rhombohedral ThNi2Al (R-3m, rhombohedral) was studied in r2SCAN, where its total magnetic moment equals 0.00 μB/formula unit.
tetragonal MgHgZn2S4 (I-4, tetragonal) was studied in HSE06, where its total magnetic moment equals 0.00 μB/formula unit.
Within r2SCAN+rVV10, orthorhombic Y6GaS4 (Cmcm, orthorhombic) is found to have a total magnetic moment of 0.00 μB per formula unit.
Fe2Ir4Cu3 (C2/m) was studied in r2SCAN (remark: another spin order may be lower), where its total spin moment per formula unit equals 6.85 μB.
hexagonal YTiN (P63/mmc, hexagonal) was studied in r2SCAN (remark: the magnetic order is undecided), where its net magnetic moment equals 0.5 μB/formula unit.
Within r2SCAN, monoclinic Ba3SrI8 (Pm, monoclinic) is found to have a magnetic moment of 0.00 μB per formula unit.
AgCdInS3 (Cm) was studied in r2SCAN+rVV10, where its total spin moment per formula unit equals 0.00 μB.
monoclinic MnSSe (P2/m, monoclinic) was studied in TPSS (remark: another spin order may be lower), where its total magnetization per formula unit equals 2.83 μ_B.